Calculated properties

crystal  space group  theory  result
YMg4Pd  Pmma  r2SCAN+rVV10  volume of the unit cell 266.6 Å³; number of atoms in the cell 12; volume per atom 22.22 Å³
RuCl2F2  Cmmm  r2SCAN+rVV10  volume of the unit cell (Z = 2) 173.9 Å³
La₆MgY₅  Immm  DFT-r2SCAN  volume of the unit cell (24 atoms) 841.2 Å³
Be₃Hg₂SSe₄  R3m  DFT-PBEsol  volume of the unit cell (hexagonal axes, 30 atoms) 620.3 Å³
TaTi₃  Fm3̄m  PET-OMat-S (machine-learned potential)  volume of the unit cell (Z = 4) 277.3 Å³
Mo₃V₅  P4/mmm  r2SCAN+SOC  volume of the unit cell 112.3 Å³; number of atoms in the cell 8
LaMgBePN4  P1  DFT-HSE06  volume of the unit cell 274.3 Å³; number of atoms in the cell 24
ZrRhAu2  P4/mmm  SCAN  volume of the unit cell 67.22 Å³; number of formula units Z 1
B₂CoFe  Amm2  DFT-PBE  volume of the unit cell (Z = 2) 62.96 Å³
P₂ScZr  R3̄m  DFT-PBEsol  volume of the unit cell (hexagonal axes, Z = 3) 215.1 Å³
trigonal GST  -  vdW-DF-cx  volume of the unit cell 263.5 Å³; number of formula units Z 1; volume per atom 29.28 Å³
Mo₂S₅Te₃W₂  P3m1  r2SCAN+D3(BJ)  volume of the unit cell (12 atoms) 244.3 Å³
As₂OTi₆  C2/m  DFT-r2SCAN  volume of the unit cell 262.4 Å³; number of formula units Z 2
AlCsS₂  C2/c  r2SCAN+D4  volume of the unit cell 489.9 Å³; number of atoms in the cell 16; volume per atom 30.62 Å³
LaLuAl2O6  Imm2  DFT-PBEsol  volume of the unit cell 209.6 Å³; number of formula units Z 2
Al₄CdSSb₄  R3m  DFT-r2SCAN  volume of the unit cell (hexagonal axes) 859.8 Å³; number of atoms in the cell 30; volume per atom 28.66 Å³
Co₂Ni₃Pt  R3̄m  DFT-r2SCAN  volume of the unit cell (hexagonal axes, Z = 6) 415.4 Å³
orthorhombic perovskite CaO₃V  -  r2SCAN+U  volume of the unit cell (20 atoms) 215.4 Å³; volume per atom 10.77 Å³
delafossite silver indium oxide  -  PBE+D3(BJ)  volume of the unit cell (hexagonal axes) 179.8 Å³; number of formula units Z 3
NaI  Fm-3m  MACE-MPA-0 (machine-learned potential)  volume of the unit cell (Z = 4) 279.0 Å³
Al₅HfPd₆  Immm  DFT-r2SCAN  volume of the unit cell 359.0 Å³; number of atoms in the cell 24
AuKSe₂  P4/mbm  HISS  volume of the unit cell 225.8 Å³; number of formula units Z 2; volume per atom 28.22 Å³
C₂MnPa  P4/nmm  DFT-PBEsol  volume of the unit cell (8 atoms) 91.44 Å³
K2GaAlO4  P2/m  DFT-HSE06  volume of the unit cell 92.98 Å³; number of atoms in the cell 8